Simulation summary

Calculations on W5Re [Cmmm] with DFT (r2SCAN) yield a ρ_calc of 19.46 g/cm^3, a formation energy with respect to competing phases of 24 meV atom⁻¹, a crystal binding energy relative to isolated atoms of 7.88 eV atom⁻¹ and an electronic density of states at the Fermi level N(E_F) of 0.57 per eV per atom.
With r2SCAN+rVV10, we obtain for NaBiS2 [C2/c] a ρ_calc of 5.25 g/cm^3, a formation energy with respect to competing phases of 20 meV atom⁻¹ and a crystal binding energy relative to isolated atoms of 3.33 eV atom⁻¹.
With r2SCAN+rVV10, we obtain for AuIn17Se27 [P1] a ρ_calc of 6.00 g/cm^3, a formation energy with respect to competing phases of 16 meV atom⁻¹ and a crystal binding energy relative to isolated atoms of 3.33 eV atom⁻¹.
With r2SCANh, we obtain for orthorhombic GaTb3O6 [Cmc2_1, orthorhombic] a ρ_calc of 7.98 g/cm^3 and a formation energy with respect to competing phases of -6 meV atom⁻¹.
Calculations on amorphous Si88B12 oxynitride with 80% N with r2SCAN+rVV10 (remark: a learned potential made the glass) yield a volumetric mass density of 2.944 g/cm^3, a Young's modulus (Y) of 236.558 GPa, an average cation coordination number of 3.920, a mean bond length ⟨d⟩ of 1.699 angstrom and an energy of formation of -1.367 eV atom⁻¹.
In experiments on Sn2Ag2Ba (I4/mmm), the density is 7.47 g/cm³ (ThCr2Si2 type, X-ray density, X-ray diffraction). With r2SCAN+rVV10, we obtain for tetragonal Sn2Ag2Ba [I4/mmm, tetragonal] a ρ_calc of 7.40 g/cm^3, a formation energy with respect to competing phases of -9 meV atom⁻¹, a crystal binding energy relative to isolated atoms of 3.55 eV atom⁻¹ and an electronic density of states at the Fermi level N(E_F) of 0.35 per eV per atom.
With DFT (r2SCAN), we obtain for FeBAs [Cmcm] a ρ_calc of 6.19 g/cm^3, a formation energy with respect to competing phases of 256 meV atom⁻¹, a crystal binding energy relative to isolated atoms of 4.51 eV atom⁻¹ and an electronic density of states at the Fermi level N(E_F) of 0.41 per eV per atom.
Calculations on amorphous Zr50Bi30Ti20 oxide with r2SCAN+rVV10 (remark: a learned potential made the glass) yield a density d of 6.17 g/cm^3.
With HSEsol, we obtain for tetragonal Sm2CaSe4 [I-42d, tetragonal] a ρ_calc of 6.54 g/cm^3 and a formation energy with respect to competing phases of 13 meV atom⁻¹.
Measurements on InSb (cubic, F-43m) find a density of 5.775 g/cm³ (300 K). Measurements on InSb (zincblende, F-43m) find a cohesive energy of 538 kJ/mol, or 2.79 eV per atom (298 K, atomization enthalpy from thermochemical data). Calculations on InSb [Pnnm] with r2SCAN+rVV10 yield a ρ_calc of 5.85 g/cm^3 and a crystal binding energy relative to isolated atoms of 2.86 eV atom⁻¹.
Calculations on Sc2MgCo2 [Immm] with DFT (r2SCAN) yield a ρ_calc of 4.54 g/cm^3.
With r2SCAN+rVV10, we obtain for non-crystalline Y18.8Zr10.8La7.6Si2.8O46.2N13.8 (remark: a learned potential made the glass) a volumetric mass density of 5.317 g/cm^3, a Young's modulus (Y) of 106.375 GPa, an average cation coordination number of 5.938, a mean bond length ⟨d⟩ of 2.270 angstrom and an energy of formation of -3.195 eV atom⁻¹.
Calculations on Fe3Cu5 [P2/m] with DFT (PBEsol) (remark: doubtful: the cells may be in different spin or electronic states, so their differences needn't come from the stated change) yield a ρ_calc of 8.857 g/cm^3, a mean nearest-neighbour (NN) spacing of 2.472 angstrom, an a of 5.105 angstrom, a length of lattice vector b of 3.482 angstrom, a cell length c of 5.119 angstrom and a conventional unit cell angle β of 91.32 deg.
With DFT (r2SCAN), we obtain for tetragonal Al2GeSe [I-42d, tetragonal] a ρ_calc of 3.60 g/cm^3, a formation energy with respect to competing phases of 13 meV atom⁻¹ and a crystal binding energy relative to isolated atoms of 3.83 eV atom⁻¹.
Calculations on orthorhombic Sn7CoLa3 [Amm2, orthorhombic] with r2SCAN+rVV10 yield a ρ_calc of 7.50 g/cm^3, a formation energy with respect to competing phases of 7 meV atom⁻¹, a crystal binding energy relative to isolated atoms of 4.45 eV atom⁻¹ and an electronic density of states at the Fermi level N(E_F) of 0.38 per eV per atom.
Calculations on amorphous Zr61Al23Hf16 oxide with r2SCAN+rVV10 (remark: a learned potential made the glass) yield a volumetric mass density of 5.748 g/cm^3, a Young's modulus (Y) of 134.422 GPa, an average cation coordination number of 6.082, a mean bond length ⟨d⟩ of 2.075 angstrom and an energy of formation of -3.574 eV atom⁻¹.
With r2SCAN+rVV10, we obtain for orthorhombic AuCuGeSe3 [Iba2, orthorhombic] a ρ_calc of 6.54 g/cm^3, a formation energy with respect to competing phases of 48 meV atom⁻¹ and a crystal binding energy relative to isolated atoms of 3.55 eV atom⁻¹.
When BaCN2 (orthorhombic, Pn21a or Pnma) is measured, the density is 3.11 g/cm³ (single crystal, X-ray density, X-ray diffraction). Calculations on BaCN2 [R-3m] with DFT (r2SCAN) yield a ρ_calc of 3.60 g/cm^3.
With DFT (r2SCAN), we obtain for rhombohedral BiYBa2O6 [R-3, rhombohedral] a ρ_calc of 7.00 g/cm^3, a formation energy with respect to competing phases of -92 meV atom⁻¹ and a crystal binding energy relative to isolated atoms of 5.43 eV atom⁻¹.
Calculations on orthorhombic FeDyB4 [Cmmm, orthorhombic] with DFT (r2SCAN) yield a ρ_calc of 7.59 g/cm^3, a formation energy with respect to competing phases of -28 meV atom⁻¹ and an electronic density of states at the Fermi level N(E_F) of 0.19 per eV per atom.
Calculations on rhombohedral Zr2LuRbO6 [R-3, rhombohedral] with DFT (r2SCAN) yield a ρ_calc of 4.72 g/cm^3, a formation energy with respect to competing phases of 89 meV atom⁻¹ and a crystal binding energy relative to isolated atoms of 6.73 eV atom⁻¹.
With DFT (r2SCAN), we obtain for rhombohedral CuBr3 [R-3m, rhombohedral] a ρ_calc of 4.785 g/cm^3, a mean nearest-neighbour (NN) spacing of 2.630 angstrom, an a of 3.895 angstrom, a cell length c of 24.04 angstrom and a mean bond length between the Cu site and its 6 nearest neighbours of 2.637 angstrom.
With DFT (r2SCAN), we obtain for orthorhombic Ga12Zn5O2N14 [Pnnm, orthorhombic] a ρ_calc of 5.91 g/cm^3, a formation energy with respect to competing phases of 28 meV atom⁻¹ and a crystal binding energy relative to isolated atoms of 4.11 eV atom⁻¹.
With DFT (r2SCAN), we obtain for VNi5 [C2/m] a ρ_calc of 8.90 g/cm^3, a formation energy with respect to competing phases of 21 meV atom⁻¹, a crystal binding energy relative to isolated atoms of 4.78 eV atom⁻¹ and an electronic density of states at the Fermi level N(E_F) of 0.94 per eV per atom.
With r2SCAN+rVV10, we obtain for Ag2HgGeTe4 [I-4] a ρ_calc of 6.55 g/cm^3, a formation energy with respect to competing phases of 7 meV atom⁻¹ and a crystal binding energy relative to isolated atoms of 2.73 eV atom⁻¹.
With DFT (r2SCAN), we obtain for Ta4Ge3Sn [Pm] a ρ_calc of 11.56 g/cm^3, a mean nearest-neighbour (NN) spacing of 2.749 angstrom, an a of 6.901 angstrom, a length of lattice vector b of 2.872 angstrom, a cell length c of 7.848 angstrom and a conventional unit cell angle β of 101.8 deg.
Calculations on non-crystalline IGTO (Sn:In:Ga = 43:33:24) with r2SCAN+rVV10 (remark: a learned potential made the glass) yield a density d of 6.44 g/cm^3.
With DFT (r2SCAN), we obtain for cubic Bi4Si3S12 [I-43d, cubic] a ρ_calc of 4.48 g/cm^3, a formation energy with respect to competing phases of 136 meV atom⁻¹ and a crystal binding energy relative to isolated atoms of 3.53 eV atom⁻¹.
With a learned potential, we obtain for non-crystalline Al-Si-Sr-O (cation ratio Al:Si:Sr = 63:23:14) a volumetric mass density of 2.990 g/cm^3, an atom density of 75.798 atoms/nm³ and an average cation coordination number of 4.622.
Calculations on triclinic SnInI4 [P1, triclinic] with DFT (r2SCAN) yield a ρ_calc of 4.26 g/cm^3, a formation energy with respect to competing phases of 34 meV atom⁻¹ and a crystal binding energy relative to isolated atoms of 2.33 eV atom⁻¹.
Experiment gives CdSe (hexagonal, P63mc) a density of 5.67 g/cm³. Calculations on orthorhombic CdSe [Pmmn, orthorhombic] with DFT (r2SCAN) yield a ρ_calc of 5.064 g/cm^3, a mean nearest-neighbour (NN) spacing of 2.640 angstrom, an a of 4.348 angstrom, a length of lattice vector b of 13.44 angstrom, a cell length c of 6.444 angstrom and a mean bond length between the Cd site and its 4 nearest neighbours of 2.666 angstrom.
With r2SCAN+rVV10, we obtain for amorphous Ta58Nb28Hf14 oxide (remark: a learned potential made the glass) a volumetric mass density of 6.700 g/cm^3, a Young's modulus (Y) of 87.247 GPa, an average cation coordination number of 5.622, a mean bond length ⟨d⟩ of 1.971 angstrom and an energy of formation of -3.047 eV atom⁻¹.